Simulation summary

r²SCAN+U+rVV10 shifted to the HSE06 gap predicts that CdVCl4 (C2/m) has a refractive index at long wavelengths of 1.87, an electronic permittivity of 3.49, a refractive index at 589 nm of 1.91, a birefringence at long wavelengths of 0.080, a birefringence at 589 nm of 0.094 and a Abbe number of 33.
r2SCAN meta-GGA gives ZrPd2Cu (I4/mmm) a shear modulus of 63.3 GPa, a Young's modulus of 169 GPa, a Poisson ratio of 0.34, a density of 9.85 g/cm³, a hydrostatic bulk modulus of 171 GPa and a universal anisotropy index of 0.86.
r²SCAN + spin-orbit coupling gives hole transport in K2TeS3 (P21/c) (remark: The holes are so heavy that they may hop rather than move in bands, which the calculation assumes) a highest power factor over relaxation time (300 K) of 3.5 ×10¹⁰ W/(m K² s) and a highest power factor over relaxation time (600 K) of 3.7 ×10¹⁰ W/(m K² s).
r²SCAN+rVV10 gives C13H12ClNO2 (P-1) a gap slope with pressure of -133 meV/GPa, a theoretical gap slope with log volume of 1.45 eV, a theoretical least direct gap slope with log volume of 1.68 eV and a hydrostatic bulk modulus of 10.9 GPa.
r2SCAN meta-GGA predicts that V2Ni2Ga (Cmmm) has a field gradient Vzz (V) of -1.70 ×10²¹ V/m², a field gradient's asymmetry (V) of 0.11, a quadrupole coupling size (V) of 2.13 MHz, a highest NQR line (V) of 0.456 MHz, a field gradient Vzz (Ni) of -2.00 ×10²¹ V/m² and a field gradient's asymmetry (Ni) of 0.32.
r2SCAN meta-GGA gives Mn2NiSn3 (Cmmm) a resistivity times mean free path along worst axis of 38.8 ×10⁻¹⁶ Ω m².
r2SCAN meta-GGA gives ErNi4As2 (P42/mnm) a superconducting temperature at other mu star without 4f moments (0.10) of 0.00 K and a superconducting temperature at other mu star without 4f moments (0.16) of 0.00 K.
r2SCAN meta-GGA gives BaAg4Au8 (I4/mmm) a nearest neighbours (Ag–Au) of 2.78 Å, a nearest neighbours (Au–Au) of 2.83 Å and a nearest neighbours (Ba–Au) of 3.33 Å.
HSE06 hybrid DFT gives neutral V_O (site 1 of 2) in Mg5NiO6 (C2/m) (simulation box of 36 atoms) (remark: doubtful) a theoretical widest gap near the Fermi level of 2.110 eV.
r²SCAN+rVV10 gives La8As3NSe4 (R-3m) a reflectance (450 nm) of 27 %, a reflectance (550 nm) of 23 %, a reflectance (633 nm) of 15 % and a reflectance (650 nm) of 14 %.
MN15-L gives inverse perovskite La3InO a density of states within about 0.2 eV of the Fermi level of 0.571 states/eV per atom.
r²SCAN with HSE06 band edges gives Cu_i in tetragonal As2O5 (in equilibrium with the competing phases the host would decompose into) (remark: further charges may be stable) a formation energy with Fermi level in mid gap of 0.68 eV.